* C$_{20}$H$_{18}$F$_{4}$N$_{2}$NiO$_{6}$ (space group P$\bar{1}$): r2SCAN+rVV10 Ni–O nearest-neighbor distance 2.06 Å
* AgGaPt$_{2}$ (space group P4/mmm), wavelength: 633, thickness: 10: DFT (r2SCAN) CIE b* 7, CIELAB chroma 7, solar absorptance of a flat surface 35 %, visible light transmission (VLT) at 10 nm film thickness 28 %, width of the hyperbolic energy window 0.00 eV, polarization-dependent reflectance difference (633 nm) 18 points
* ScTaN2 (space group R-3m), (10-14) surface: DFT (r2SCAN) electron work function 2.45 eV
* MnSnF6 (space group P-1), on the lattice of CuSnF6: PBEsol+DMFT largest paramagnetic-state d-shell local moment at long times 4.916 Bohr magnetons, highest instantaneous on-site magnetic moment of the d electrons 4.924 Bohr magnetons
* α-Li2O(111) on hexagonal BaNiO3(10-10): r2SCAN+rVV10 work of separation 0.627 J/m^2, shortest nearest-neighbor distance across the interface 1.89 Å, dipole-induced potential shift at the interface 0.687 eV
* Rb2MnSeS2 (space group C2/m): r2SCAN+rVV10 shifted to the HSE06 gap calculated onset energy in excess of the band gap E$_{g}$ 0.09 eV, direct-transition absorption onset at α = 10 × 10⁴ cm⁻¹ 1.17 eV
* AuZn$_{4}$Zr (space group P6/mmm): DFT (r2SCAN) interband contribution to ε$_{2}$ at 3 eV 11, interband contribution to ε$_{2}$ at 5 eV 12
* P6$_{3}$/mmc Be(0001)/Pnma LaYO$_{3}$(110) interface: r2SCAN+rVV10 (remark: this method failed a lab check: work of separation) work of separation 1.42 J/m^2